First-principles data

Compound; Symmetry; System; measured; Theory; Result
BAlN2; R3m, rhombohedral; -; -; DFT-PBEsol; "softest optical mode frequency at q = 0 (negative if unstable) 153.2 cm⁻¹; mean linear expansion coefficient α at 300 K 4.053 ppm/°C; basal-plane linear expansion coefficient α⊥ at 300 K 5.488 ppm/°C; linear thermal expansivity along c at 300 K 1.184 ppm/°C; thermodynamic Grüneisen parameter γth at 300 K 1.180; Cp at 300 K 51.80 J/(mol K)"
ordered Ba0.5Ca0.5S; R-3m, rhombohedral; -; -; PET-OMAD-S (machine-learned potential); entropy at 298.15 K 68.76 J/(mol K)
BaPdCuSb2; P4/nmm, tetragonal; (100) surface, film 4.7 angstroms in thickness; -; PBEsol+DMFT; Sommerfeld coefficient γ 3.945 mJ/(mol K²)
NbW; Fd-3m; -; -; PBEsol+DMFT; Sommerfeld coefficient γ 2.954 mJ/(mol K²)
YSeS; P21/c, monoclinic; -; -; DFT (r2SCAN); "convex hull distance ΔE_hull 51 meV/atom; atomization energy per atom 5.10 eV atom⁻¹; Fermi-level density of states 0.06 per eV per atom; γ_band 0.42 mJ/(mol K²); density 5.12 g/cc"
CaRhCoP2; I-4m2; (100) surface, 3.9 Å film; -; PBEsol+DMFT; Sommerfeld coefficient γ 11.720 mJ/(mol K²)
Sr2Cu4ZnGe3; P-4m2, tetragonal; -; -; DFT (r2SCAN); "convex hull distance ΔE_hull 61 meV/atom; atomization energy per atom 3.57 eV atom⁻¹; Fermi-level density of states 0.44 per eV per atom; γ_band 10.3 mJ/(mol K²); density 6.47 g/cc"
V2RuGe; Ama2, orthorhombic; -; -; DFT (r2SCAN); "convex hull distance ΔE_hull 14 meV/atom; atomization energy per atom 5.32 eV atom⁻¹; Fermi-level density of states 0.56 per eV per atom; γ_band 5.24 mJ/(mol K²); density 8.62 g/cc"
CaMgNi4; F-43m, cubic; -; -; DFT (r2SCAN); "Cv(50 K) 28.8 J/(mol K); Cv(100 K) 85.2 J/(mol K); Cv(200 K) 127.8 J/(mol K); Cv(298 K) 139.2 J/(mol K); Cv(600 K) 147.0 J/(mol K); Cv(1000 K) 148.8 J/(mol K)"
Ni2BeSi2; P-3m1, trigonal; -; -; DFT (r2SCAN); "convex hull distance ΔE_hull 0.0 meV/atom; atomization energy per atom 4.96 eV atom⁻¹; Fermi-level density of states 0.21 per eV per atom; γ_band 2.50 mJ/(mol K²); density 5.41 g/cc"
WMn2Si; Fm-3m; -; -; PBEsol+DMFT; Sommerfeld coefficient γ 3.820 mJ/(mol K²)
quadruple perovskite LaCu3Mn4O12; -; -; -; r2SCAN+U; "convex hull distance ΔE_hull 5 meV/atom; Fermi-level density of states 0.17 per eV per atom; γ_band 8.2 mJ/(mol K²); density 6.28 g/cc"
PdCuSb2; P-3m1; -; -; DFT (r2SCAN); "convex hull distance ΔE_hull 45 meV/atom; atomization energy per atom 3.48 eV atom⁻¹; Fermi-level density of states 0.40 per eV per atom; γ_band 3.76 mJ/(mol K²); density 8.57 g/cc; formation energy per atom including spin-orbit coupling -0.209 eV atom⁻¹"
TaW2N3; R32, rhombohedral; -; -; DFT-PBEsol; entropy at 298.15 K 126.72 J/(mol K)
ZnSO4·H2O; C2/c; -; standard entropy = 34.9 cal/(mol K) for ZnSO4(H2O)1 (298 K); DFT (r2SCAN); "phonon entropy Sph(50 K) 9.9 J/(mol K); phonon entropy Sph(100 K) 36.9 J/(mol K); phonon entropy Sph(200 K) 90.9 J/(mol K); phonon entropy Sph(298 K) 135.9 J/(mol K); phonon entropy Sph(600 K) 242.1 J/(mol K); phonon entropy Sph(1000 K) 337.5 J/(mol K)"
ScMgIrZn; F-43m, cubic; -; -; DFT (r2SCAN); "convex hull distance ΔE_hull 82 meV/atom; atomization energy per atom 4.14 eV atom⁻¹; Fermi-level density of states 0.52 per eV per atom; γ_band 4.96 mJ/(mol K²); density 8.25 g/cc; formation energy per atom including spin-orbit coupling -0.542 eV atom⁻¹"